DFT results

With DFT-HSE06, we obtain for P at the Se position in zinc aluminum selenide (ZnAl2Se4) (space group I41/amd) (substitution level 1/32) (remark: doubtful: it includes the strain energy of another functional's geometry) an energy of substitution of 2.62 eV.
Calculations on intermetallic WFeIr2 (space group P4/mmm) with DFT-r2SCAN yield a bulk modulus K of 356 GPa.
Calculations on CsYZnTe3 (space group Cmcm) with an optimally tuned hybrid (PBE-based) yield a tuned fraction of short-range exact exchange of 37.6 % and a spatial spread of the Wannier orbital on which the hybrid functional is tuned of 3.22 Å².
Calculations on a slab cut parallel to the (100) plane of ordered Hf0.5Zr0.5TaSi (around 8 angstroms thick, outermost tantalum swapped out for vanadium) with DFT-HSE06 yield a WF of 4.13 eV.